Simulation summary

Formula, Space group, Theory, Result
InTaS4, "P1, No. 1", r²SCAN+rVV10, cell volume V (Z = 12) 1626 Å³; volume per atom 22.58 Å³
MoSbBr, P-6m2, LDA, cell volume V 128.5 Å³; number of formula units Z 2
Zn2PtO4, "Cmmm, No. 65", r²SCAN+D3(BJ), volume of the conventional unit cell (14 atoms) 157.1 Å³
Ca2Ce3PuN6, "C2/m, No. 12", r²SCAN, cell volume V (24 atoms) 380.4 Å³